r2SCAN + SOC predicts that orthorhombic NiPt3 (Pnma) has a MCA constant of 3.64 MJ/m³, an anisotropy energy E_ani of 1.3 meV per magnetic atom, a μ₀H_K of 23 T, a magnetic hardness parameter of 5.47, a theoretical limit of the magnetic energy product (BH)_max of 30 kJ/m³ and a total spin magnetisation (μ₀M_spin) of 0.39 T.
r2SCAN + SOC predicts that MnVO4 (Pc) has a MCA constant of 0.55 MJ/m³, an anisotropy energy E_ani of 0.21 meV per magnetic atom, a μ₀H_K of 1.8 T, a magnetic hardness parameter of 1.08, a theoretical limit of the magnetic energy product (BH)_max of 118 kJ/m³ and a total spin magnetisation (μ₀M_spin) of 0.77 T.
r2SCAN + SOC gives orthorhombic Co2NiRh3 (Cmmm) a MCA constant of 1.49 MJ/m³, an anisotropy energy E_ani of 0.24 meV per magnetic atom, a μ₀H_K of 3.1 T, a magnetic hardness parameter of 1.14, a theoretical limit of the magnetic energy product (BH)_max of 287 kJ/m³ and a total spin magnetisation (μ₀M_spin) of 1.20 T.
r2SCAN + SOC gives hexagonal LaFe4B (P6/mmm) a MCA constant of -3.07 MJ/m³, an anisotropy energy E_ani of -0.40 meV per magnetic atom and a total spin magnetisation (μ₀M_spin) of 1.21 T.
r2SCAN + SOC predicts that orthorhombic Fe3Pt (Cmcm) has a MCA constant of 0.69 MJ/m³, an anisotropy energy E_ani of 0.075 meV per magnetic atom, a μ₀H_K of 0.85 T, a magnetic hardness parameter of 0.45, a theoretical limit of the magnetic energy product (BH)_max of 814 kJ/m³ and a total spin magnetisation (μ₀M_spin) of 2.06 T. As measured, Fe3Pt (Cu3Au (L1_2) type, ordered, Pm-3m) has a saturation moment per atom of 2.2 μB (extrapolated to 0 K, magnetization).
r2SCAN + SOC gives Y2CoIr3 (R-3m) a MCA constant of 3.71 MJ/m³ and an anisotropy energy E_ani of 2.4 meV per magnetic atom.
r2SCAN + SOC gives orthorhombic RaFeN3 (Cmcm) a MCA constant of 0.40 MJ/m³ and an anisotropy energy E_ani of 0.20 meV per magnetic atom.
r2SCAN + SOC gives rhombohedral La2MgNi9 (R3m) a MCA constant of -0.11 MJ/m³, an anisotropy energy E_ani of -0.013 meV per magnetic atom and a total spin magnetisation (μ₀M_spin) of 0.15 T.